DFT results

DFT (r2SCAN) run on LaRu₂SbN in Cmcm finished: second-order elastic constant C11 = 194 GPa, second-order elastic constant C12 = 115 GPa, second-order elastic constant C13 = 107 GPa, second-order elastic constant C22 = 241 GPa, second-order elastic constant C23 = 111 GPa, second-order elastic constant C33 = 247 GPa
r2SCAN+U run on Ba2FeGe2O7 in P-421m finished: second-order elastic constant C11 = 128 GPa, second-order elastic constant C12 = 68.8 GPa, second-order elastic constant C13 = 55.3 GPa, second-order elastic constant C33 = 113 GPa, second-order elastic constant C44 = 30.7 GPa, second-order elastic constant C66 = 39.0 GPa
DFT (r2SCAN) run on Zr2Zn in I4/mmm finished: second-order elastic constant C11 = 152 GPa, second-order elastic constant C12 = 70.5 GPa, second-order elastic constant C13 = 90.7 GPa, second-order elastic constant C33 = 125 GPa, second-order elastic constant C44 = 79.9 GPa, second-order elastic constant C66 = 35.2 GPa
r2SCAN+rVV10 run on Sn4As3 in R-3m finished: second-order elastic constant C11 = 111 GPa, second-order elastic constant C12 = 35.8 GPa, second-order elastic constant C13 = 30.1 GPa, second-order elastic constant C33 = 83.5 GPa, second-order elastic constant C44 = 44.6 GPa, second-order elastic constant C14 = 12.6 GPa
DFT (r2SCAN) run on CaY₂ZrAs₄ in P2/m finished: second-order elastic constant C44 = 66.9 GPa, second-order elastic constant C55 = 68.3 GPa, second-order elastic constant C66 = 55.4 GPa, second-order elastic constant C15 = -21.3 GPa, second-order elastic constant C25 = 19.5 GPa, second-order elastic constant C35 = -2.2 GPa
DFT (r2SCAN) run on LaMg2TaN4 in Pmn21 finished: second-order elastic constant C44 = 41.8 GPa, second-order elastic constant C55 = 63.5 GPa, second-order elastic constant C66 = 55.9 GPa
DFT (r2SCAN) run on In₃Ga₇ in C2/m finished: second-order elastic constant C46 = -6.5 GPa
DFT (r2SCAN) run on Mn₃Rh₄Si in I4/mmm finished: second-order elastic constant C11 = 331 GPa, second-order elastic constant C12 = 120 GPa, second-order elastic constant C13 = 137 GPa, second-order elastic constant C33 = 297 GPa, second-order elastic constant C44 = 109 GPa, second-order elastic constant C66 = 85.8 GPa